DFT results

At the r2SCAN level, orthorhombic BaV3Sb5 (Cmmm, #65) shows a volume of the conventional unit cell (Z = 2) of 473.4 Å³. According to r2SCAN+rVV10, orthorhombic RbCl3 (Pnnm, #58) has a volume of the conventional unit cell (Z = 2) of 244.3 Å³ and a volume per atom of 30.54 Å³. According to r2SCAN, monoclinic Mg31Ru32AsP32 (Cm, #8) has a volume of the conventional unit cell (192 atoms) of 2803 Å³. At the r2SCAN level, BaGeO2 (P-1) shows a volume of the conventional unit cell of 1467 Å³ and a number of formula units Z of 20. At the HSEsol level, rhombohedral ScAsO3 (R3m, #160) shows a volume of the conventional unit cell (hexagonal axes, Z = 3) of 212.1 Å³. According to r2SCAN, orthorhombic Ge2Si7C (Imm2, #44) has a volume of the conventional unit cell (Z = 2) of 369.5 Å³. According to r2SCAN, tetragonal CoAg7 (I4/mmm, #139) has a volume of the conventional unit cell of 267.7 Å³ and a number of formula units Z of 2. According to B3LYP, Cu2SiSeS2 (Imm2) has a volume of the conventional unit cell (12 atoms) of 239.0 Å³.